## sanmartinite (WZnO4)
r²SCAN results
Debye sound velocity: 2.97 km/s
maximum sound velocity over all directions: 6.25 km/s
minimum sound velocity over all directions: 1.85 km/s
characteristic acoustic impedance of the polycrystalline material: 43.3 MRayl
Cahill minimum thermal conductivity κ_min at 300 K: 1.06 W m-1 K-1

## Be2Ge3O8 in Pmn21
r²SCAN results
Debye sound velocity: 5.50 km/s
maximum sound velocity over all directions: 10.08 km/s
minimum sound velocity over all directions: 3.50 km/s
characteristic acoustic impedance of the polycrystalline material: 45.8 MRayl
Cahill minimum thermal conductivity κ_min at 300 K: 1.67 W m-1 K-1